Calculated properties

Crystal; Symmetry; Theory; Magnitude of the valence-band spin splitting [meV]; Linear-in-k valence-band spin-splitting parameter [eV Å]; CB spin splitting [meV]; Spin-splitting parameter α of the conduction band [eV Å]
HfGe2F8; C2/m; r2SCAN + spin-orbit coupling; 0.00; 0.00; 0.00; 0.00